Simulation summary

1. Lu<sub>2</sub>CoAl<sub>3</sub> intermetallic [P6<sub>3</sub>/mmc], (10-11) surface, terminated by half a plane of Lu over Al and, on the other side, terminated by half a plane of Lu over Lu and 2 Al: DFT-r2SCAN average surface formation energy 1.67 J/m², average tensile surface stress (τ<sub>11</sub> + τ<sub>22</sub>)/2 1.6 N/m
2. ZrRuIrGa [F-43m], (111) surface, ending in half a plane of Ru over Zr and, on the other side, ending in half a plane of Ru over Ga: DFT-r2SCAN average surface formation energy 2.64 J/m², average tensile surface stress (τ<sub>11</sub> + τ<sub>22</sub>)/2 2.6 N/m
3. Ba3Nb16O23 [Cmmm], (110) surface, ending in O over Ba and NbO and, on the other side, ending in O over NbO: DFT-r2SCAN average surface formation energy 1.32 J/m², average tensile surface stress (τ<sub>11</sub> + τ<sub>22</sub>)/2 0.9 N/m
4. (10-11) Zr<sub>6</sub>ON surface [R32], terminated by half a plane of Zr over N, Zr and Zr and, on the other side, terminated by half a plane of Zr over Zr and O: DFT-r2SCAN average surface formation energy 1.98 J/m², average tensile surface stress (τ<sub>11</sub> + τ<sub>22</sub>)/2 1.9 N/m
5. LaNiRhSbP [P4/nmm], (001) surface, ending in La over Rh and, on the other side, ending in Sb over 2 Ni: DFT-r2SCAN average surface formation energy 1.49 J/m², average tensile surface stress (τ<sub>11</sub> + τ<sub>22</sub>)/2 -0.3 N/m
6. hafnium titanium nitride (Hf<sub>2</sub>Ti<sub>2</sub>N<sub>3</sub>) [C2/m], (100) surface, terminated by Hf over Ti and, on the other side, terminated by N over Hf: DFT-r2SCAN average surface formation energy 2.80 J/m², average tensile surface stress (τ<sub>11</sub> + τ<sub>22</sub>)/2 0.1 N/m
7. (001) La<sub>3</sub>Ni<sub>2</sub>P<sub>2</sub>N<sub>3</sub> surface [I4/mmm], terminated by N over La and, on the other side, terminated by LaN over N: DFT-r2SCAN average surface formation energy 0.89 J/m², average tensile surface stress (τ<sub>11</sub> + τ<sub>22</sub>)/2 2.3 N/m